Simulation summary

[GGA-PBE] rhombohedral Li6TeO6 (space group No. 148): net moment = 0.00 μB/formula unit
[r2SCAN+U] RbLi2CeI6 (space group R3): net moment = 1.0 μB/formula unit